Calculated properties

We ran rigid-ion Morse (force field) on ZrSn3O8 in Cm and found that its cell volume (Z = 2) is 342.1 Å³.

When PtTi4O10 in I4_1/a is calculated with r2SCAN+U, the unit-cell volume is 698.4 Å³ and the number of atoms in the cell is 60.

We ran r²SCAN on Hf2TiMnAl3 in P6mm (remark: doubtful) and found that its unit cell volume (Z = 1) is 121.0 Å³.

When CaZr2Ag2 in I4/mmm is calculated with MS1, the cell volume is 241.8 Å³, the number of formula units Z is 2 and the volume per atom is 24.18 Å³.

When Ni4BC in P4/mmm is calculated with r²SCAN, the cell volume is 54.69 Å³ and the number of atoms in the cell is 6.

We ran LDA on BaCuZnAl in R3m and found that its unit cell volume (hexagonal axes, 12 atoms) is 269.8 Å³.

When RuAg in Pm-3m is calculated with PBEsol, the cell volume is 29.89 Å³ and the number of atoms in the cell is 2.

We ran PET-OMat-S (machine-learned potential) on MgLaRhGe2 in I-4m2 and found that its volume of the conventional unit cell (10 atoms) is 200.7 Å³ and its volume per atom is 20.07 Å³.

We ran r²SCAN on Ag8Au3 in C2/m and found that its conventional cell volume is 381.5 Å³ and its number of atoms in the cell is 22.

When FeB-type ThSi is calculated with optB86b-vdW, the conventional cell volume is 192.5 Å³ and the number of formula units Z is 4.

When TiMnAl in Imma is calculated with r²SCAN, the conventional cell volume is 184.3 Å³, the number of atoms in the cell is 12 and the volume per atom is 15.36 Å³.

We ran MACE-MPA-0 (machine-learned potential) on CdZn2O3 in Cmc21 and found that its unit-cell volume is 330.3 Å³, its number of formula units Z is 4 and its volume per atom is 13.76 Å³.

We ran r²SCAN on Cr2(SO4)3 in R-3 and found that its unit cell volume (hexagonal axes, 102 atoms) is 1266 Å³.

We ran r2SCAN+rVV10 on La2HBr3 in C2/m and found that its volume of the unit cell (Z = 4) is 682.1 Å³ and its volume per atom is 28.42 Å³.

When LaYCo2O6 in R32 is calculated with LDA, the unit cell volume (hexagonal axes) is 303.9 Å³ and the number of formula units Z is 3.

When Cu4Zn2Si2Se7S in Pm is calculated with HSE06, the volume of the conventional unit cell is 337.9 Å³ and the number of formula units Z is 1.

When In4GaPAs4 in Imm2 is calculated with PBEsol, the cell volume V is 529.7 Å³, the number of formula units Z is 2 and the volume per atom is 26.49 Å³.

We ran PBE on Sr2AgAuP2 in P-6m2 and found that its unit cell volume is 142.6 Å³ and its number of formula units Z is 1.

We ran r²SCAN on Ba4Fe3TiO12 in Cm and found that its cell volume is 526.4 Å³ and its number of atoms in the cell is 40.

When RbTe2O6 in Fd-3m is calculated with PBE, the unit cell volume is 1168 Å³ and the number of atoms in the cell is 72.

When W3Ta in Pm-3n is calculated with PET-OMAD-S (machine-learned potential), the unit-cell volume is 131.6 Å³, the number of formula units Z is 2 and the volume per atom is 16.44 Å³.

When BaPt3In2 in P6/mmm is calculated with r²SCAN, the unit cell volume is 130.3 Å³, the number of atoms in the cell is 6 and the volume per atom is 21.71 Å³.

When LaLuSc2O6 in P4/mmm is calculated with PBEsol, the volume of the conventional unit cell is 127.5 Å³, the number of atoms in the cell is 10 and the volume per atom is 12.75 Å³.

When W2MoO9 in Cmmm is calculated with PW91, the volume of the unit cell is 366.7 Å³ and the number of atoms in the cell is 24.

When ScCuTe2 in P3m1 is calculated with PBE, the unit cell volume (4 atoms) is 105.5 Å³.

When BeHgMnTe3 in Imm2 is calculated with HSE06 (remark: not the ground state), the unit-cell volume (12 atoms) is 357.4 Å³.

When Cu2AuIn in P4/mmm is calculated with HSE06, the unit cell volume (4 atoms) is 62.67 Å³.

We ran r2SCAN+rVV10 on CuAu3Ga4Te8 in P-4 and found that its volume of the unit cell is 462.1 Å³ and its number of formula units Z is 1.

We ran CHGNet 0.3.0 (machine-learned potential) on RbNdS2 in R-3m and found that its volume of the conventional unit cell (hexagonal axes) is 360.4 Å³, its number of formula units Z is 3 and its volume per atom is 30.03 Å³.

We ran rev-vdW-DF2 on TiSnPtS6 in P3m1 and found that its conventional cell volume is 182.5 Å³ and its number of atoms in the cell is 9.

We ran r²SCAN on ThIrP in P-6m2 and found that its conventional cell volume (Z = 1) is 59.82 Å³.

When D022 VAl3 is calculated with rVV10, the volume of the unit cell is 117.7 Å³ and the number of atoms in the cell is 8.